DFT results

compound & symmetry & method & result \\
\hline
Ca$_3$Ag$_3$AsP$_2$ & P$\bar{6}$, hexagonal & PBEsol & unit-cell volume (9 atoms) 176.7 Å³ \\
InGeSb$_2$ & R$\bar{3}$m, rhombohedral & BEEF-vdW & unit-cell volume (hexagonal axes, 12 atoms) 331.7 Å³ \\
C1b NiMnSb & - & PET-OMat-S (machine-learned potential) & unit-cell volume 206.9 Å³; number of atoms in the cell 12 \\
ZnSc$_2$SeTe$_3$ & P1, triclinic & r2SCAN & unit-cell volume (7 atoms) 235.0 Å³; volume per atom 33.57 Å³ \\
Sn2CO2 & I-4m2 & LDA & unit-cell volume 138.1 Å³; number of formula units Z 2; volume per atom 13.81 Å³ \\
PdGe & P4/nmm, tetragonal & PBEsol & unit-cell volume 61.37 Å³; number of atoms in the cell 4 \\
TiFe$_4$Ga & F$\bar{4}$3m, cubic & r2SCAN & unit-cell volume 306.2 Å³; number of atoms in the cell 24; volume per atom 12.76 Å³ \\
Nb$_2$Mo$_2$Ge$_3$Si$_5$ & Amm2, orthorhombic & PBE & unit-cell volume 359.2 Å³; number of atoms in the cell 24 \\
γ-TiCu & P4/nmm & PET-OMat-S (machine-learned potential) & unit-cell volume 57.37 Å³; number of formula units Z 2 \\
TiTaSi$_2$ & Pmmm, orthorhombic & PET-MAD-S 1.6 (machine-learned potential) & unit-cell volume 60.13 Å³; number of formula units Z 1 \\
SnGe & F$\bar{4}$3m, cubic & revPBE & unit-cell volume 250.2 Å³; number of formula units Z 4 \\
InGa$_3$Al$_2$As$_6$ & C2, monoclinic & PET-OMat-S (machine-learned potential) & unit-cell volume 590.3 Å³; number of formula units Z 2 \\
CdSnN$_2$ & R3m, rhombohedral & PET-OMAD-S (machine-learned potential) & unit-cell volume (hexagonal axes, Z = 3) 188.4 Å³ \\
SrCaSiS$_4$ & Ama2, orthorhombic & r2SCAN & unit-cell volume (Z = 4) 682.6 Å³ \\
InAlSe$_3$ & R3c, rhombohedral & r2SCAN & unit-cell volume (hexagonal axes) 688.7 Å³; number of atoms in the cell 30 \\
Zn$_3$SiGe$_2$P$_6$ & C2, monoclinic & HSE06 & unit-cell volume 473.3 Å³; number of atoms in the cell 24 \\
CsIr$_2$B$_2$ & Fddd, orthorhombic & r²SCAN+rVV10 & unit-cell volume (Z = 8) 654.0 Å³ \\
TiVN$_2$ & Pmm2, orthorhombic & r2SCAN & unit-cell volume 36.58 Å³; number of formula units Z 1 \\
HfTeSe$_4$ & C2/m, monoclinic & rVV10 & unit-cell volume 328.6 Å³; number of atoms in the cell 12 \\
MgAl$_2$SeS$_2$Te & P1, triclinic & r2SCAN & unit-cell volume 179.3 Å³; number of atoms in the cell 7 \\
half-Heusler NiZnSb & - & PW91 & unit-cell volume (Z = 4) 213.0 Å³; volume per atom 17.75 Å³ \\
Ag$_2$FeCrF$_7$ & Imma, orthorhombic & PBE+U & unit-cell volume (Z = 4) 627.9 Å³; volume per atom 14.27 Å³ \\
GdGaO3 & R3c & HSE06 & unit-cell volume (hexagonal axes, Z = 6) 338.3 Å³ \\
Hf$_3$Zr$_3$RhIn$_2$ & P$\bar{6}$2m, hexagonal & r2SCAN & unit-cell volume (Z = 1) 195.2 Å³ \\
PbGe$_8$Si$_3$ & P3m1, trigonal & PET-OMAD-S (machine-learned potential) & unit-cell volume 279.2 Å³; number of atoms in the cell 12; volume per atom 23.26 Å³ \\
In$_3$Al$_3$P$_2$As$_4$ & P3m1, trigonal & B1WC & unit-cell volume (Z = 1) 290.1 Å³ \\
ZnCd$_4$SSe$_4$ & Imm2, orthorhombic & PBEsol & unit-cell volume (20 atoms) 523.1 Å³ \\
InGa2N2As & Imm2 & MS-PBEl & unit-cell volume 195.0 Å³; number of formula units Z 2 \\
SbCr$_2$AlO$_6$ & R3, rhombohedral & HSEsol & unit-cell volume (hexagonal axes, 30 atoms) 306.4 Å³ \\
AuNbS$_3$ & P2$_1$/m, monoclinic & r²SCAN+D3(BJ) & unit-cell volume (10 atoms) 211.0 Å³ \\
cubic CsCdCl3 & Pm-3m & LDA & unit-cell volume (Z = 1) 133.2 Å³ \\
NaAsH$_6$ & R$\bar{3}$m, rhombohedral & PET-OMat-S (machine-learned potential) & unit-cell volume (hexagonal axes, Z = 3) 232.8 Å³ \\